* SrBiFeTiO₆ (R3, No. 146): DFT (r2SCAN) (remark: not the ground state) cell volume V (hexagonal axes, 30 atoms) 370.9 Å³
* Pd₂As₂Se₃ (Pmn2₁, No. 31): DFT (r2SCAN) cell volume V (14 atoms) 356.6 Å³, volume per atom 25.47 Å³
* LiMoSbO6 (Pna21): DFT (r2SCAN) cell volume V (36 atoms) 447.1 Å³, volume per atom 12.42 Å³
* VWS₃Se (R3m, No. 160): rev-vdW-DF2 cell volume V (hexagonal axes) 326.2 Å³, number of atoms in the cell 18